First-principles data

According to r2SCAN with spin–orbit coupling, GaMgSm (No. 189) (remark: The undoped crystal's own electrons and holes change the coefficient by 10 μV/K or more up to 10²⁰ per cm³ at 300 K, up to 10²¹ at 600 K and up to 10²¹ at 900 K, and the second set's often at heavier doping and lower temperature too. Those values, of which some even have their sign reversed, hang on the overlap, and on giving electrons and holes the same relaxation time. r2SCAN can close a real gap. In the DFT code and without spin-orbit coupling, HSE06 gives these bands no gap) has a undoped conductivity over relaxation time (300 K) of 31 ×10¹⁸ per Ω m s, a undoped conductivity over relaxation time (600 K) of 33 ×10¹⁸ per Ω m s and a undoped conductivity over relaxation time (900 K) of 38 ×10¹⁸ per Ω m s. At the r2SCAN+rVV10 level, a film of SiO₂ (101) (P4₁2₁2) on Nb₂O₅ (100) (C2/c) shows a shortest distance across of 1.63 Å. According to r2SCAN meta-GGA, AuAg₃ (No. 59) has an interband ε2 (0.5 eV) of 89, an interband ε2 (0.75 eV) of 24, an interband ε2 (1 eV) of 8.8, an interband ε2 (1.25 eV) of 4.6, an interband ε2 (1.5 eV) of 3.1 and an interband ε2 (2 eV) of 2.5. At the HSE06 hybrid DFT level, the As(Te)–Ag(Cd) pair in cubic cadmium telluride (remark: the host may rearrange around Ag_Cd–As_Te(0); a lower state of Ag_Cd–As_Te(+1) may be missing) shows a metastable transition level above valence band (+1/0) of 0.18 eV and a metastable transition level below conduction band (+1/0) of 1.34 eV. According to r2SCAN+rVV10, ZnMgTeSe (No. 160) has a lattice thermal conductivity in its best direction at 300 K by the Boltzmann equation in r2SCAN of 7.67 W/(m K). At the EAM (force field) level, MoTa₇ (No. 65) (biaxially strained by -0.8% in the (010) plane) (remark: without LO-TO splitting) shows a highest zone-center phonon of 188 cm⁻¹. At the r2SCAN+rVV10 level, Ba₆TlTe₂I₃ (No. 12) shows a formation energy of -1.61 eV per atom. According to r2SCAN meta-GGA, Cu₃Pd₁₃ (No. 38) has a magnetic moment of 0.18 μB per atom. At the r2SCAN meta-GGA level, Ga₄Co₄Sr₃ (No. 217) shows a formation energy of -0.21 eV per atom. At the r2SCAN meta-GGA level, Ga₄V₅ (No. 193) shows a shear modulus of 89.4 GPa, a Young's modulus of 208 GPa, a Poisson ratio of 0.17, a density of 6.88 g/cm³, a hydrostatic bulk modulus of 103 GPa and a universal anisotropy index of 0.14. At the HISS level, AlFe₄VSi₂ (No. 166) (biaxially strained by -2.25% in the (101̄0) plane, cell otherwise fixed) (remark: without LO-TO splitting) shows a highest zone-center phonon of 460 cm⁻¹. According to r2SCAN+D3, amorphous Ge13Sb5Te71.3Se10.7 (remark: a learned potential made the glass) has a computed gap without tail states of 0.982 eV. According to r2SCAN meta-GGA, Bi₂TiHf₂ (No. 36) has a magnetic moment of 0.06 μB per atom. According to r2SCAN+rVV10, ZnRh2SiS6 (P-31c) has a formation energy of -0.67 eV per atom. At the r2SCAN+rVV10 level, R-3c GaF3(10-14) on P3221 SiO2(01-11), fit 2 shows a work of separation of 1.22 J/m², a shortest distance across of 1.59 Å and an interface dipole of 1.62 eV. According to HSE06 hybrid DFT, Hg₂Mg₂Te₃I₂ (No. 164) (remark: without spin-orbit coupling) has a computed band gap of 0.26 eV. At the DD-RSH-CAM level, S vacancy in CuMg2InS4 (I-42m) shows a transition level above valence band (+2/0) of 1.39 eV, a transition level below conduction band (+2/0) of 1.94 eV, a transition level above valence band (0/-2) of 3.21 eV and a transition level below conduction band (0/-2) of 0.12 eV. At the r2SCAN+rVV10 level, amorphous SiBON (33.5 at.% Si, 5.9 at.% B, 30.3 at.% O and 30.3 at.% N) (remark: a learned potential made the glass) shows a harmonic heat capacity (500 K) of 0.991 J/(g K) and a harmonic heat capacity (600 K) of 1.07 J/(g K). According to r2SCAN meta-GGA, Ba3Ta2O7 (I4/mmm) has a formation energy of -3.09 eV per atom. At the HSE06 hybrid DFT level, the Ta(Hf)–Sc(Hf) pair in HfZrO₄ (HZO) (No. 7) (ordered alloy phase) (remark: shallow levels aren't counted) shows a highest stable charge of 1 e. At the r2SCAN+rVV10 shifted to the HSE06 gap level, CeTe₂Br₂ (No. 12) shows a refractive index at long wavelengths of 3.58, an electronic permittivity of 12.8, a refractive index at 589 nm of 2.42, a birefringence at long wavelengths of 1.346, a birefringence at 589 nm of 2.300 and an onset of direct absorption at 1 per μm of 0.55 eV. According to HSE06 hybrid DFT, a random solid solution of AgGaₓIn₁₋ₓO₂ (x = 0.1) (No. 166) has a computed band gap with spin-orbit coupling of 1.62 eV, a least direct gap at the points calculated of 2.58 eV and a computed gap bowing of 0.29 eV. At the HSE06 hybrid DFT level, InLa₂Ge (No. 123) shows a formation energy of -0.71 eV per atom. According to r2SCAN+U, TiLa₃O₆ (No. 216) has a magnetic moment of 0.10 μB per atom. At the r2SCAN+U level, FeSeO₄ (iron(II) selenate) (No. 31) shows a field gradient Vzz (Fe) of 17.6 ×10²¹ V/m², a field gradient's asymmetry (Fe) of 0.21, a field gradient Vzz (Se) of -5.68 ×10²¹ V/m² and a field gradient's asymmetry (Se) of 0.03. At the r2SCAN meta-GGA level, Ni₂Ba₅ (No. 15) shows a states at the Fermi level of 0.78 per eV per atom. At the r2SCAN with spin–orbit coupling level, holes in SnAg₂Se₂S (No. 36) (remark: The undoped crystal's own electrons and holes change the coefficient by 10 μV/K or more up to 10¹⁸ per cm³ at 300 K, up to 10¹⁹ at 600 K and up to 10²⁰ at 900 K, and the second set's often at heavier doping and lower temperature too. Those values, of which some even have their sign reversed, hang on the gap, and on giving electrons and holes the same relaxation time. r2SCAN usually makes a gap too narrow. HSE06 gives these bands a gap of 0.80 eV) shows a Seebeck coefficient at 300 K (doping 1e+18 per cm³) of 531 μV/K, a Seebeck coefficient at 300 K (doping 1e+19 per cm³) of 386 μV/K, a Seebeck coefficient at 300 K (doping 1e+20 per cm³) of 200 μV/K and a Seebeck coefficient at 300 K (doping 1e+21 per cm³) of 73 μV/K. At the r2SCAN+rVV10 level, a film of FeAl₆ (100) (Cmcm) on Na₃OCl (110) (Pm3̄m) shows a shortest distance across of 1.82 Å and an interface dipole of 3.75 eV. According to r2SCAN meta-GGA, the (01-12) surface of Nd3ON2 (P-3m1) has a surface energy of 1.02 J/m². At the r2SCAN with HSE06 band edges level, the interface between crystalline Hf₃MoC₄ and amorphous Al₂O₃ (remark: a learned potential made the glass; doubtful) shows a hole barrier of 4.31 eV. At the r2SCAN meta-GGA level, Ti₃Sr₂O₈ (No. 12) shows an electronic permittivity of 4.35, a lowest optical vibration at Γ of 48 cm⁻¹ and a highest vibration at Γ, with the longitudinal shift of 744 cm⁻¹. At the r2SCAN+U level, Co₃YO₆ (No. 12) (T = 300 K) shows a median free path (heat carriers) of 37 nm, a median speed (heat carriers) of 3.9 km/s and a median lifetime (heat carriers) of 9.8 ps.